At the r2SCAN fit to orders, Monte Carlo level, MnFeGaO4 in Imma (transition: Curie) shows a Curie point from a fit to magnetic orderings of 470 K. In experiments on MnFeGaO4 (spinel, Fd-3m), the Curie temperature is 223 K.
At the GW (G0W0 from PBE) level, monoclinic WMoSSe$_3$ in Pm shows a calculated band gap of 1.2 eV.
At the r2SCAN+rVV10 level, monoclinic CsRb(SeH)$_2$ in Pm shows a mean Bader basin volume V$_{Bader}$ of Cs of 39.5 Å^3, a mean Bader basin volume V$_{Bader}$ of Rb of 31.7 Å^3, a mean Bader basin volume V$_{Bader}$ of H of 9.2 Å^3 and a mean Bader basin volume V$_{Bader}$ of Se of 45.5 Å^3.
According to HISS, Au3Sn6BiSb2 in C2/m has a volume per atom of 26 Å^3/atom.
At the r²SCAN level, monoclinic Sc$_2$Au$_6$In in C2/m shows a bulk modulus of 123 GPa.
According to r²SCAN, tetragonal Ta$_5$Cu$_4$Ge$_4$ in I4/m has a real part of the relative permittivity at 633 nm of 3.5 and an absorptive part ε$_2$ of the complex permittivity for 633 nm light of 21.
According to HSE, RbK3(TeO3)2 in P321 has a calculated lowest direct bandgap of 4.87 eV, a calculated band gap including spin-orbit coupling of 4.64 eV and a calculated lowest direct bandgap including spin-orbit interaction of 4.86 eV.
At the r²SCAN level, Ruddlesden-Popper Ba$_2$SnO$_4$ in I4/mmm (uniaxial [110] strain of +2%) shows a static ε$_r$ of 18.
At the r2SCAN+rVV10 level, monoclinic Sc$_5$HfSb$_6$ in C2/m shows an electron occupation of the 3d subshell per scandium atom of 1.8, an occupied Sc 3d band centre relative to E$_F$ of -2.51 eV, an electron occupation of the 5d subshell per hafnium atom of 2.9, an electron occupation of the 5s subshell per antimony atom of 1.6, an occupied Sb 5s band centre relative to E$_F$ of -9.79 eV and an electron occupation of the 5p subshell per antimony atom of 4.0.
At the r²SCAN level, tetragonal Fr$_2$NbOF$_5$ in I4mm shows an electron density-of-states effective mass of 21 m_0, a CB effective density of states at room temperature of 2.5e+21 cm^-3, an E$_{CB2}$ − E$_{CB1}$ of 0.81 eV, an effective hole mass of 34 m_0, an effective hole mass for density of states calculations of 29 m_0 and an effective density of states in the valence band at room temperature of 3.9e+21 cm^-3.
According to r²SCAN, Sr13Pd2 in P-1 has an E_above_hull of 0.0 meV per atom, an energy of cohesion of 2.31 eV per atom and a density ρ of 3.00 g/cm³.
According to r2SCAN+rVV10, Ti3Te2 in I4/mmm has a ρλ product along the least favorable axis of 107 ×10⁻¹⁶ Ω m².
According to r²SCAN, tetragonal Al$_2$Np$_2$O$_5$ in P4/mmm has an E_above_hull of 109 meV per atom, an energy of cohesion of 6.45 eV per atom, a density ρ of 9.78 g/cm³ and an energy of formation including the spin-orbit interaction of -3.046 eV per atom.
According to r2SCAN+U, FeIn2AlO6 in P-6m2 has a ΔE$_f$ of -2.2 eV per atom.
According to r2SCAN with HSE06 band edges, a ZrNi$_2$Ga/AlGaN$_2$(000$\bar{1}$) stack (remark: this method failed its lab check) has an n-type SBH of 2.18 eV and a p-type SBH of 2.01 eV.
According to r2SCAN+SOC, Mg3Hf2Ru in P4/mmm has a density of states within about 0.2 eV of the Fermi energy of 0.826 states/eV per atom.
According to HSE, an interstitial hydrogen atom in a-Si$_{0.4}$N$_{0.4}$O$_{0.2}$ (site-averaged) (remark: this method failed its lab check in oxides; a learned potential made the glass; only 6 of 12 sites gave a value) has an effective correlation energy U_eff at q = 0 of -1.65 eV.
According to r2SCAN+U, monoclinic K$_2$Fe$_2$NpO$_6$ in Cm has an E_above_hull of 164 meV per atom and a density ρ of 5.26 g/cm³.
According to r2SCAN with HSE06 band edges, a Ho/BP(001) stack (remark: this method failed a lab check: a barrier's change between two contacts on one III–V crystal; this method failed a lab check: a barrier's change between two nitrides or other such compounds on Si or Ge; 4f levels left out) has an n-type SBH of 0.73 eV and a p-type SBH of 1.21 eV.
At the HSE level, rhombohedral Cd$_3$HgTe$_4$ in R3m (uniaxial [1$\bar{1}$00] strain of +0.75%) (remark: without LO-TO splitting) shows a highest phonon wavenumber at q = 0 (without LO–TO splitting) of 154 cm⁻¹.
At the optB88-vdW+U level, MgV2O6 in P-31m shows a calculated band gap of 2.0 eV.
At the r²SCAN level, a randomly mixed alloy of TiZn$_{0.75}$Ir$_{2.25}$ in Pm$\bar{3}$m shows a volume per atom of 14 Å^3/atom.
At the PET-OMAD-S (machine-learned potential) level, CdAs2 in I4122 (at 1.5 GPa) (remark: without LO-TO splitting) shows a highest phonon wavenumber at q = 0 (without LO–TO splitting) of 251 cm⁻¹.
According to GGA-PBEsol, cubic ScNi$_4$Zn in F$\bar{4}$3m has a frequency of the lowest Γ-point optical mode (negative values denote imaginary frequencies) of 106.1 cm⁻¹, an electron-phonon coupling strength λ of 0.197 and an electron mean free path at room temperature of 7.869 nm.
At the rVV10 level, triclinic C$_{12}$H$_{16}$Cl$_4$N$_2$O$_6$Pt in P$\bar{1}$ (2 GPa) shows a calculated direct band gap of 1.392 eV.
According to HSE, tetragonal BaAg$_2$U$_2$S$_7$ in I4/mmm has a calculated band gap of 0.4 eV.
According to r2SCAN+rVV10, Fm-3m TiN(100) on P63/mmc CaIn2P2(0001) (remark: this method failed a lab check: work of separation) has an interfacial work of separation of 1.28 J m⁻².
At the r2SCAN with HSE06 band edges level, a cerium atom occupying an actinium lattice site in tetragonal AcSF in P4/nmm shows a 300 K emission peak width (FWHM) for capture of a CBM electron by the +1 charge state of 0.43 eV.
According to r2SCAN+rVV10, monoclinic C$_{14}$H$_{20}$FNOS in P2$_1$ has an E_above_hull of 174 meV per atom, an energy of cohesion of 4.56 eV per atom and a density ρ of 1.35 g/cm³.
According to r²SCAN, tetragonal Zr$_2$TiO$_6$ in I4$_1$/amd has a density ρ of 4.51 g/cm³, an energy above the lowest-energy combination of other phases of 58 meV per atom and an energy of cohesion of 7.22 eV per atom.
According to r2SCAN+SOC, ZnPd2PtO6 in Cmmm (remark: The undoped crystal's own electrons and holes change the coefficient by 10 μV/K or more up to 10²⁰ per cm³ at 300 K, up to 10²¹ at 600 K and up to 10²¹ at 900 K, and the second set's often at heavier doping and lower temperature too. Those values hang on the overlap, and on giving electrons and holes the same relaxation time. r2SCAN can close a real gap) has an undoped Seebeck coefficient at room temperature of 77 μV K⁻¹, an undoped Seebeck coefficient at 600 K of 77 μV K⁻¹ and an undoped Seebeck coefficient at 900 K of 69 μV K⁻¹.
According to r2SCAN+rVV10, tetragonal Ag$_2$HgSiTe$_4$ in I$\bar{4}$2m (calculated at 300 K) has a median MFP of heat-carrying phonons of 10 nm, a median group velocity v$_g$ of the heat carriers of 1.1 km/s and a τ$_{median}$ of heat-conducting phonons of 7.8 ps.